Computed values

formula & symmetry & functional & remark & average Fermi velocity [10⁵ m/s] \\
\hline
W₃Ti & Fm-3m, cubic & r²SCAN+SOC & - & 5.571 \\
CaYAgZn & F-43m & r2SCAN & doubtful & 5.051 \\